Calculated properties

Ag2HgSnS4 [Pmn21], (010) surface, ending in Ag2S2 over S, from the bulk band edges by HSE => VBM depth below vacuum 6.03 eV
ordered CdGe0.5Si0.5P2 (0 0 1) surface [I-4, No. 82], outermost layer half a plane of P, subsurface CdGe, from the bulk band edges by r²SCAN => VBM depth below vacuum 5.62 eV
SrCo2(PO4)2 (0 0 1) surface [P-1, No. 2], outermost layer Sr, subsurface O, from the bulk band edges by r2SCAN+U => VBM depth below vacuum 4.56 eV
CaTi2F10 (0 0 1) surface [C2, No. 5], outermost layer half a plane of F, subsurface F and TiF, from the bulk band edges by HSE => VBM depth below vacuum 11.68 eV
Cu2(PO4)F [C2/c], (001) surface, ending in half a plane of Cu over OF, 2 O, Cu, O, P, P, O, Cu, 2 O, OF, 2 Cu and OF, from the bulk band edges by HSE => VBM depth below vacuum 8.42 eV
patronite VS4 (1 1 -1) surface by r2SCAN+rVV10 => VBM depth below vacuum 5.30 eV
Y4CrOS6 (1 1 0) surface [Pmn2_1, No. 31], outermost layer half a plane of Cr, subsurface 2 S, from the bulk band edges by HSE => VBM depth below vacuum 4.89 eV
BaLaAuTe3 (1 3 0) surface [Cmcm, No. 63], outermost layer Au, subsurface BaTe, from the bulk band edges by HSE => VBM depth below vacuum 4.31 eV
Ba3Nb2O2(PO4)4 (0 0 1) surface [P-1, No. 2], outermost layer O, subsurface BaO, from the bulk band edges by r²SCAN => VBM depth below vacuum 6.58 eV
ordered CsTe0.5Se1.5 (0 0 1) surface [P2_1/c, No. 14] by r2SCAN+rVV10 => VBM depth below vacuum 5.26 eV
KCuThS3 (0 1 0) surface [Cmcm, No. 63] by r²SCAN => VBM depth below vacuum 3.20 eV
Ba3P4O13 (2 -1 0) surface [P-1, No. 2], outermost layer O, subsurface O (out of 3 O), 2 O (out of 3 O) and 3 O, from the bulk band edges by HSE => VBM depth below vacuum 8.84 eV
ZnInF3 (0 1 0) surface [Cmcm, No. 63], outermost layer In, subsurface 2 F, from the bulk band edges by r2SCAN+rVV10 => VBM depth below vacuum 4.49 eV
Ga4AlN2As3 (11-20) surface [R3m, No. 160], 7.3 Å thick layer by r²SCAN => VBM depth below vacuum 5.28 eV
CaY2Te2Se2 [P2/m], (001) surface, ending in half a plane of Ca over Te, from the bulk band edges by r2SCAN+rVV10 => VBM depth below vacuum 3.58 eV
AgCuIn2S4 [I-42m], (103) surface, ending in half a plane of Ag over S, from the bulk band edges by r²SCAN => VBM depth below vacuum 5.31 eV
In4GeS4 (1 0 0) surface [Pa-3, No. 205], outermost layer In, subsurface In and 2 S, from the bulk band edges by HSE => VBM depth below vacuum 6.11 eV
Ag2GeSeS2 (0 1 0) surface [Cmc2_1, No. 36], outermost layer Ag2Se, subsurface Ge, from the bulk band edges by r²SCAN => VBM depth below vacuum 5.71 eV
PtCrSbO6 (1 1 0) surface [P4_2nm, No. 102] by r2SCAN+U => VBM depth below vacuum 6.94 eV
As2TeS2 [P21/c], (010) surface by r2SCAN+rVV10 => VBM depth below vacuum 5.60 eV
ordered ZnTe0.2Se0.8 (1 2 0) surface [I-4, No. 82] by r²SCAN => VBM depth below vacuum 5.82 eV
InOF [Fddd], (111) surface, ending in half a plane of F over In, from the bulk band edges by HSE => VBM depth below vacuum 9.30 eV
CdI2-type SiS2 (0001) surface, outermost layer S, subsurface Si, from the bulk band edges by r2SCAN+rVV10 => VBM depth below vacuum 6.73 eV
C16H12CdN10S2 (0 1 0) surface [P-1, No. 2], outermost layer H, subsurface H and C, from the bulk band edges by HSE => VBM depth below vacuum 5.90 eV